Simulation summary

compound & space group & case & functional & result \\
\hline
orthorhombic ULu$_{2}$O$_{6}$ & Immm, orthorhombic & - & HSE06 & calculated smallest direct gap 2.92 eV \\
hexagonal Os$_{3}$WTm$_{2}$ & P6$_{3}$/mmc, hexagonal & spin polarisation off & PBE & bulk modulus 208 GPa \\